DFT results

1. ScMg2Zr2 [I4/mmm, no. 139]: DFT (r2SCAN) intraband plasma frequency 3.03 eV, rms electron group velocity at E_F 2.91 ×10⁵ m/s, product of resistivity and mean free path 17.8 ×10⁻¹⁶ Ω m², minimum plasma energy ħω_p 1.54 eV, max. plasma freq. 3.54 eV, resistivity × MFP along the best axis 12.8 ×10⁻¹⁶ Ω m²
2. Ru2ZnAl3 [P4/mmm, no. 123]: DFT (r2SCAN) intraband plasma frequency 5.07 eV, rms electron group velocity at E_F 7.59 ×10⁵ m/s, product of resistivity and mean free path 14.9 ×10⁻¹⁶ Ω m², minimum plasma energy ħω_p 4.11 eV, max. plasma freq. 5.49 eV, resistivity × MFP along the best axis 12.8 ×10⁻¹⁶ Ω m²
3. ScAuGa [P-6m2, no. 187]: DFT (r2SCAN) intraband plasma frequency 3.84 eV, rms electron group velocity at E_F 5.93 ×10⁵ m/s, product of resistivity and mean free path 20.9 ×10⁻¹⁶ Ω m², minimum plasma energy ħω_p 3.56 eV, max. plasma freq. 4.35 eV, resistivity × MFP along the best axis 15.7 ×10⁻¹⁶ Ω m²
4. ZrNiAl3 [Pnma, no. 62]: DFT (r2SCAN) intraband plasma frequency 3.11 eV, rms electron group velocity at E_F 3.76 ×10⁵ m/s, product of resistivity and mean free path 20.1 ×10⁻¹⁶ Ω m², minimum plasma energy ħω_p 2.21 eV, max. plasma freq. 4.28 eV, resistivity × MFP along the best axis 10.8 ×10⁻¹⁶ Ω m²